Computed values

C11H9Cl2NO5 (P-1, No. 2) by r²SCAN+rVV10 => E_form -0.39 eV per atom
C8H8Cl2CoN2S2 (C2/c) by r²SCAN+rVV10 => vibrational contribution to the free energy at 50 K 184 meV atom⁻¹, vibrational contribution to the free energy at 100 K 182 meV atom⁻¹, vibrational contribution to the free energy at 200 K 175 meV atom⁻¹, vibrational contribution to the free energy at 298 K 163 meV atom⁻¹, vibrational contribution to the free energy at 600 K 104 meV atom⁻¹, vibrational contribution to the free energy at 1000 K -14 meV atom⁻¹
Fe2Co2Cu5Au3 (Cm, No. 8), -1.5% biaxial strain in the (001) plane by EAM (force field) => average volume per atom 12.9 Å3/atom
Y3VO5(OH)3 (P21/m, No. 11) by HSE06 => clamped-ion dielectric permittivity ε(∞) 3.59, refractive index (RI) 1.90, refractive index anisotropy (Δn) 0.027, sub-bandgap reflectance 0.096, electronic polarisability 18.0 Å³ per formula unit